monoclinic lithium nickel titanium oxide Li4NiTiO6 [#5] by r2SCAN+U => formation energy from the elements -2.23 eV/atom
orthorhombic yttrium tantalum rhenium boride Y2TaReB8 [#26] by DFT-r2SCAN => formation energy from the elements -0.72 eV/atom
monoclinic potassium bismuth titanium telluride K3Bi2TiTe6 [#12] by r2SCAN+rVV10 => formation energy from the elements -0.82 eV/atom
orthorhombic intermetallic LaCu5In [#58] by DFT-r2SCAN => formation energy from the elements -0.23 eV/atom
orthorhombic Al2BP3 [#44] by DFT-HSE06 => formation energy from the elements -0.48 eV/atom
spinel iron orthogermanate by DFT-PBEsol => formation energy from the elements -1.27 eV/atom
Sc5PdAu4 [P4/mmm] by DFT-r2SCAN => formation energy from the elements -0.86 eV/atom
Zn2Cd3SSe4 [Imm2] by PET-MAD-S 1.6+D3(BJ) (machine-learned potential) => formation energy from the elements -0.80 eV/atom
Bi2CmO4I [P4/mmm] by DFT-r2SCAN => formation energy from the elements -1.99 eV/atom
tetragonal strontium calcium gold oxide Sr8CaAu6O12 [#114] by DFT-r2SCAN => formation energy from the elements -2.06 eV/atom
rhombohedral ordered Mg0.5Zn0.5S0.625Se0.375 [#160] by DFT-r2SCAN => formation energy from the elements -1.23 eV/atom
hexagonal intermetallic CoGa2Al6 [#189] by DFT-r2SCAN => formation energy from the elements -0.12 eV/atom